First-principles data

Within r²SCAN, tetragonal potassium tungsten oxide KW4O8 (I4/m) is found to have a root-mean-square Fermi velocity of 2.29 10⁵ m/s.
cubic U-Ga compound UGa3 (Pm-3m) was studied in r²SCAN, where its root-mean-square Fermi velocity equals 6.80 10⁵ m/s.
Within r²SCAN, Chevrel-phase AgMo6S8 is found to have a root-mean-square Fermi velocity of 2.03 10⁵ m/s and a ratio of the highest to the lowest plasma frequency of 1.22.
tetragonal tantalum niobium selenide Ta2NbSe2 (I4/mmm) was studied in r²SCAN, where its root-mean-square Fermi velocity equals 6.95 10⁵ m/s and its mean plasma frequency within the layers in r2SCAN equals 5.28 eV.
tetragonal iron tin germanide Fe6SnGe (P4/mmm) was studied in r²SCAN, where its root-mean-square Fermi velocity equals 6.10 10⁵ m/s and its excess of the majority spin's squared plasma frequency over the minority's equals 21.9 eV².
Within r²SCAN, tetragonal YNiBC (P4/nmm) is found to have a root-mean-square Fermi velocity of 5.71 10⁵ m/s and a ratio of the middle to the lowest plasma frequency of 1.1.
AlB2-type CaGa2 was studied in r²SCAN, where its root-mean-square Fermi velocity equals 6.14 10⁵ m/s and its ratio of the middle to the lowest plasma frequency equals 1.1.
Within r²SCAN, orthorhombic Ca-Ti-Bi compound CaTi3Bi4 (Fmmm) is found to have a root-mean-square Fermi velocity of 4.03 10⁵ m/s and a ratio of the middle to the lowest plasma frequency of 5.2.
Within r²SCAN, Nb5Se2S2 (C2/m) is found to have a root-mean-square Fermi velocity of 3.66 10⁵ m/s and a ratio of the highest to the lowest plasma frequency of 1.40.
CaHgSn (P63mc) was studied in r²SCAN, where its root-mean-square Fermi velocity equals 4.37 10⁵ m/s and its ratio of the middle to the lowest plasma frequency equals 1.6.
hexagonal Nb3AsSe3 (P63/m) was studied in r²SCAN, where its root-mean-square Fermi velocity equals 2.24 10⁵ m/s and its ratio of the highest to the lowest plasma frequency equals 1.80.
inverse perovskite La3InN was studied in r²SCAN, where its root-mean-square Fermi velocity equals 4.75 10⁵ m/s.
cubic silver monoxide (Fm-3m) was studied in r²SCAN, where its root-mean-square Fermi velocity equals 5.75 10⁵ m/s.
Within r²SCAN, orthorhombic barium palladium bismuth sulfide Ba3Pd2Bi2S (Cmcm) is found to have a root-mean-square Fermi velocity of 4.06 10⁵ m/s and a ratio of the middle to the lowest plasma frequency of 1.8.
tetragonal calcium mercury germanide Ca3HgGe (P4/nmm) was studied in r²SCAN, where its root-mean-square Fermi velocity equals 5.05 10⁵ m/s and its ratio of the middle to the lowest plasma frequency equals 1.7.
Within r²SCAN, cubic Li-Ir-Zn compound LiIrZn2 (Fm-3m) is found to have a root-mean-square Fermi velocity of 9.96 10⁵ m/s.
orthorhombic titanium vanadium phosphide TiVP (Pnma) was studied in r²SCAN, where its root-mean-square Fermi velocity equals 3.08 10⁵ m/s.
Within r²SCAN, cubic Ru-Cu-Be compound RuCuBe2 (Fm-3m) is found to have a root-mean-square Fermi velocity of 7.15 10⁵ m/s.
Th2Al2C3 (Pnnm) was studied in r²SCAN, where its root-mean-square Fermi velocity equals 1.67 10⁵ m/s.
tetragonal cesium ruthenium platinum phosphide CsRuPt3P2 (I4/mmm) was studied in r²SCAN, where its root-mean-square Fermi velocity equals 3.61 10⁵ m/s and its ratio of the middle to the lowest plasma frequency equals 5.9.
cubic nickel silver nitride Ni3AgN (Pm-3m) was studied in r²SCAN, where its root-mean-square Fermi velocity equals 2.94 10⁵ m/s and its excess of the majority spin's squared plasma frequency over the minority's equals 0.3 eV².
Within r²SCAN, tetragonal thorium manganese germanide ThMn2Ge2 (I4/mmm) is found to have a root-mean-square Fermi velocity of 3.81 10⁵ m/s and an excess of the majority spin's squared plasma frequency over the minority's of 0.0 eV².
tetragonal calcium manganese platinum germanide CaMnPtGe2 (P4/nmm) was studied in r²SCAN, where its root-mean-square Fermi velocity equals 5.24 10⁵ m/s.
orthorhombic Y-Au-Al compound YAuAl (Pnma) was studied in r²SCAN, where its root-mean-square Fermi velocity equals 4.42 10⁵ m/s.